With GGA-PBEsol, we obtain for the Hf-Mo-Ni compound HfMoNi6 in P-6m2 a cell volume (Z = 1) of 95.39 Å³.